Task: estimate the HSE06 result for substitutional C on the N site complexed with substitutional Ca on the Ga site in hexagonal gallium nitride (remark: C_N–Ca_Ga(+4) may not be converged; the host may rearrange around C_N(+3)).
Answer: pairing energy (C_N (q = +3) + Ca_Ga (q = +1) -> (C_N–Ca_Ga) (q = +4), positive = bound) 3.54 eV

Q: What does HSE06 give for a missing S atom complexed with H in an interstitial position in 2H-tungsten disulfide?
A: The pairing energy (v_S (q = 0) + Hᵢ (q = +1) -> (v_S–Hᵢ) (q = +1), positive = bound) is 1.41 eV, the pairing energy (v_S (q = 0) + Hᵢ (q = 0) -> (v_S–Hᵢ) (q = 0), positive = bound) is 2.16 eV and the pairing energy (v_S (q = -1) + Hᵢ (q = 0) -> (v_S–Hᵢ) (q = -1), positive = bound) is 2.32 eV.

Q: What does HSE06 give for a substitutional Sn dopant complexed with Cl in an interstitial position in diamond cubic silicon (Fd3̄m)?
A: The pairing energy (Sn_Si (q = 0) + Clᵢ (q = 0) -> (Sn_Si–Clᵢ) (q = 0), positive = bound) is -0.12 eV.

Q: What does r2SCAN give for substitutional B on the Si site complexed with substitutional F on the O site in hafnon (hafnium silicate) (remark: the host may rearrange around F_O(-1))?
A: The pairing energy (B_Si (q = -1) + F_O (q = -1) -> (B_Si–F_O) (q = -2), positive = bound) is -0.29 eV.

Task: estimate the HSE06 result for substitutional Al on the Zr site complexed with substitutional Ta on the Zr site in monoclinic zirconia (remark: the host may rearrange around Al_Zr–Ta_Zr(+2); the host may rearrange around Al_Zr(+1)).
Answer: pairing energy (Fermi level at the host's own trapped hole's level, positive = bound) -0.02 eV

Q: What does HSE06 give for substitutional N on the O site complexed with a missing O atom in alpha-quartz germanium dioxide (remark: N_O–v_O(0) has rearranged away from the named sites)?
A: The pairing energy (N_O (q = 0) + v_O (q = 0) -> (N_O–v_O) (q = 0), positive = bound) is 1.26 eV.

Task: estimate the HSE06 result for Al on Hf's site next to Sc on Hf's site in HfZrO4 (Pc) (an ordered alloy) (remark: the host may rearrange around Al_Hf–Sc_Hf(+1); the host may rearrange around Al_Hf(+1)).
Answer: pairing energy (Al_Hf (q = +1) + Sc_Hf (q = 0) -> (Al_Hf–Sc_Hf) (q = +1), positive = bound) 1.47 eV

Q: What does r2SCAN give for substitutional Cl on the Te site complexed with substitutional In on the Cd site in zinc-blende cadmium telluride (F4̄3m)?
A: The pairing energy (Cl_Te (q = +1) + In_Cd (q = +1) -> (Cl_Te–In_Cd) (q = +2), positive = bound) is -0.47 eV.

Task: estimate the PBE0 result for substitutional Mg on the Hf site complexed with substitutional Y on the Hf site in monoclinic hafnium oxide.
Answer: pairing energy (Mg_Hf (q = 0) + Y_Hf (q = -1) -> (Mg_Hf–Y_Hf) (q = -1), positive = bound) 0.26 eV and pairing energy (Mg_Hf (q = -2) + Y_Hf (q = -1) -> (Mg_Hf–Y_Hf) (q = -3), positive = bound) -0.31 eV

Task: estimate the r2SCAN result for substitutional N on the O site complexed with a missing Mg atom in B1 magnesium oxide (remark: N_O–v_Mg can rearrange into a lower defect).
Answer: pairing energy (N_O (q = +1) + v_Mg (q = 0) -> (N_O–v_Mg) (q = +1), positive = bound) 2.64 eV, pairing energy (N_O (q = +1) + v_Mg (q = -2) -> (N_O–v_Mg) (q = -1), positive = bound) 1.42 eV, pairing energy (N_O (q = 0) + v_Mg (q = -2) -> (N_O–v_Mg) (q = -2), positive = bound) 0.29 eV and pairing energy (N_O (q = -1) + v_Mg (q = -2) -> (N_O–v_Mg) (q = -3), positive = bound) -1.64 eV

Task: estimate the r2SCAN result for an oxygen divacancy in wurtzite zinc oxide (P6₃mc).
Answer: pairing energy (v_O (q = 0) + v_O (q = +2) -> (v_O–v_O) (q = +2), positive = bound) 0.26 eV and pairing energy (v_O (q = 0) + v_O (q = 0) -> (v_O–v_O) (q = 0), positive = bound) -0.07 eV

Q: What does HSE06 give for Zr on Ga's site next to interstitial O in β-Ga2O3 (C2/m)?
A: The pairing energy (Fermi level at the host's own trapped hole's level, positive = bound) is -0.13 eV, the pairing energy (Fermi energy at mid-gap, positive = bound) is 0.46 eV, the pairing energy (Fermi energy at the conduction band edge, positive = bound) is 2.19 eV and the pairing energy (neutral defects, positive = bound) is 2.01 eV.

Task: estimate the HSE06 result for substitutional Si on the Sb site complexed with a missing Sb atom in cubic gallium antimonide (remark: Si_Sb–v_Sb(-2) can rearrange into a lower defect; the host may rearrange around Si_Sb–v_Sb(-2); Si_Sb–v_Sb can rearrange into a lower defect; v_Sb(-1) can rearrange into a lower defect; v_Sb can rearrange into a lower defect).
Answer: pairing energy (Fermi energy at the conduction band edge, positive = bound) -0.04 eV

Q: What does HSE06 give for substitutional C on the N site complexed with a Si-on-N antisite defect in beta-silicon nitride (P6₃/m) (remark: the host may rearrange around C_N–Si_N(+4); C_N–Si_N(+4) may not be converged)?
A: The pairing energy (Fermi energy at the valence band edge, positive = bound) is 0.85 eV.

Task: estimate the PBE0 result for Al on Si's site next to interstitial Li in alpha-quartz SiO2 (P3221) (remark: some electrons of Al_Si–Li_i(-2) may be the host's own; the host may rearrange around Li_i(-1)).
Answer: pairing energy (Al_Si (q = -1) + Liᵢ (q = -1) -> (Al_Si–Liᵢ) (q = -2), positive = bound) -0.48 eV

Task: estimate the HSE06 result for substitutional F on the O site complexed with substitutional Zn on the In site in cubic indium oxide.
Answer: pairing energy (Fermi energy at mid-gap, positive = bound) 0.73 eV, pairing energy (Fermi energy at the conduction band edge, positive = bound) 0.73 eV and pairing energy (neutral defects, positive = bound) 2.52 eV

Q: What does HSE06 give for substitutional N on the C site complexed with F in an interstitial position in 4H-silicon carbide?
A: The pairing energy (Fermi energy at the valence band edge, positive = bound) is -0.18 eV, the pairing energy (Fermi energy at mid-gap, positive = bound) is 0.88 eV, the pairing energy (Fermi energy at the conduction band edge, positive = bound) is 0.88 eV and the pairing energy (neutral defects, positive = bound) is 4.02 eV.

Q: What does HSE06 give for substitutional F on the O site complexed with substitutional Si on the Ga site in IGZO (InGaZnO₄) (P2/m) (an ordered alloy)?
A: The pairing energy (F_O (q = +1) + Si_Ga (q = +1) -> (F_O–Si_Ga) (q = +2), positive = bound) is -0.31 eV.

Q: What does PBE0 give for substitutional Hf on the Al site complexed with substitutional N on the O site in rhombohedral perovskite lanthanum aluminate?
A: The pairing energy (Hf_Al (q = +1) + N_O (q = +1) -> (Hf_Al–N_O) (q = +2), positive = bound) is 0.02 eV and the pairing energy (Hf_Al (q = +1) + N_O (q = -1) -> (Hf_Al–N_O) (q = 0), positive = bound) is 0.44 eV.

Task: estimate the PBE0 result for substitutional Hf on the La site complexed with substitutional Y on the La site in hexagonal lanthanum oxide (P3̄m1).
Answer: pairing energy (Hf_La (q = +1) + Y_La (q = 0) -> (Hf_La–Y_La) (q = +1), positive = bound) 0.17 eV

Task: estimate the r2SCAN result for substitutional Ca on the Al site complexed with substitutional Hf on the Al site in 2H-aluminum nitride.
Answer: pairing energy (Ca_Al (q = +1) + Hf_Al (q = +1) -> (Ca_Al–Hf_Al) (q = +2), positive = bound) -0.12 eV, pairing energy (Ca_Al (q = 0) + Hf_Al (q = +1) -> (Ca_Al–Hf_Al) (q = +1), positive = bound) 0.22 eV, pairing energy (Ca_Al (q = -1) + Hf_Al (q = +1) -> (Ca_Al–Hf_Al) (q = 0), positive = bound) 0.61 eV and pairing energy (Ca_Al (q = -1) + Hf_Al (q = 0) -> (Ca_Al–Hf_Al) (q = -1), positive = bound) 0.21 eV

Task: estimate the HSE06 result for an oxygen–titanium divacancy in rutile titanium dioxide (P4₂/mnm) (remark: sensitive to the host's soft mode).
Answer: pairing energy (v_O (q = +2) + v_Ti (q = -4) -> (v_O–v_Ti) (q = -2), positive = bound) 0.98 eV

Task: estimate the HSE06 result for a F interstitial complexed with a F interstitial in cubic calcium fluoride (remark: the host may rearrange around F_i(+1)).
Answer: pairing energy (Fermi level at the host's own trapped hole's level, positive = bound) 0.03 eV

Task: estimate the PBE0 result for substitutional Al on the Si site complexed with substitutional N on the O site in zircon (ZrSiO₄) (remark: the host may rearrange around N_O(+4)).
Answer: pairing energy (Al_Si (q = -1) + N_O (q = +4) -> (Al_Si–N_O) (q = +3), positive = bound) 3.83 eV

Q: What does HSE06 give for substitutional Se on the P site complexed with a missing P atom in zinc-blende indium phosphide (F4̄3m) (remark: the host may rearrange around Se_P–v_P(0))?
A: The pairing energy (Se_P (q = +1) + v_P (q = -1) -> (Se_P–v_P) (q = 0), positive = bound) is 0.46 eV.

Task: estimate the PBE0 result for substitutional Mg on the Al site complexed with substitutional Si on the Al site in corundum (alumina) (remark: some electrons of Mg_Al–Si_Al(-4) may be the host's own; some electrons of Si_Al(-3) may be the host's own).
Answer: pairing energy (Mg_Al (q = -1) + Si_Al (q = -3) -> (Mg_Al–Si_Al) (q = -4), positive = bound) -0.60 eV

Task: estimate the HSE06 result for substitutional N on the O site complexed with substitutional Ta on the Sn site in rutile tin dioxide (remark: N_O–Ta_Sn(+6) may not be converged; the host may rearrange around N_O–Ta_Sn(+6); N_O(+5) can rearrange into a lower defect; N_O(+5) may not be converged; the host may rearrange around N_O(+5)).
Answer: pairing energy (Fermi energy at the valence band edge, positive = bound) -0.51 eV

Task: estimate the HSE06 result for substitutional Si on the Y site complexed with H in an interstitial position in cubic yttrium oxide (Ia3̄) (remark: Si_Y–H_i(-2) has rearranged away from the named sites).
Answer: pairing energy (Si_Y (q = -1) + Hᵢ (q = -1) -> (Si_Y–Hᵢ) (q = -2), positive = bound) -0.19 eV

Task: estimate the HSE06 result for substitutional C on the N site complexed with substitutional C on the N site in sinoite (disilicon dinitride oxide).
Answer: pairing energy (Fermi energy at the valence band edge, positive = bound) 0.94 eV, pairing energy (Fermi energy at mid-gap, positive = bound) -0.44 eV, pairing energy (Fermi energy at the conduction band edge, positive = bound) -0.83 eV and pairing energy (neutral defects, positive = bound) -0.02 eV